Calculated properties

Formula	Space group	Method	Result
Sr2CoPdO4	P2/m	r2SCAN+U	unit cell volume 110.4 Å³; number of atoms in the cell 8
CuGa4AlTe8	P-42m	HSE06 hybrid DFT	volume of the conventional unit cell 426.1 Å³; number of atoms in the cell 14
Y2ScAlN4	C2/m	PET-MAD-S 1.6+D3(BJ) (machine-learned potential)	unit cell volume (16 atoms) 193.8 Å³
NiPtAg2Au4	P4/mmm	PET-OMat-S (machine-learned potential)	cell volume V 268.0 Å³; number of atoms in the cell 16
BaPtSb	P-6m2	DFT (PBEsol)	unit cell volume (3 atoms) 86.26 Å³
Ra2SO	Imm2	PET-MAD-S 1.6+D3(BJ) (machine-learned potential)	conventional cell volume 475.2 Å³; number of formula units Z 4
Ba4SbTe2Br	I4/mmm	DFT-LDA	unit cell volume (16 atoms) 636.9 Å³
NaBaZrNbO6	F-43m	DFT (PBEsol)	volume of the conventional unit cell (40 atoms) 540.6 Å³